DFT results

HgInO₂ (P6₃/mmc) | PBE | density of states within about 0.2 eV of the Fermi level: 0.374 states/eV per atom
MgN₂O₃Ta₂ (C2/m) | HSE06 | computed band gap: 2.80 eV
Al₂AsGaS₃ (Pmm2) | r2SCAN+rVV10 with independent particles and HSE06's gap, where absorption reaches 1 per μm (remark: by direct transitions alone, 0.50 eV above the indirect gap) | photon energy at which absorption reaches 1 per μm: 3.25 eV
GaBP2 (P-4m2) | SevenNet-l3i5 (machine-learned potential) | lowest optical phonon at the zone centre (negative if imaginary): 165.2 cm⁻¹